| Compound | Space group | Functional | Worst-axis ρ$_{0λ}$ [×10⁻¹⁶ Ω m²] | Spin polarization P of the electric current [%] |
|---|---|---|---|---|
| monoclinic CoIrS$_{4}$ | P2$_{1}$/c | r2SCAN meta-GGA | 116 | 38 |